Na3BaGe3 (P63/m)
functional: PBEsol
logarithmic average phonon frequency ω_log: 11.7 meV
twice the first moment of the Eliashberg function α²F(ω): 58 meV²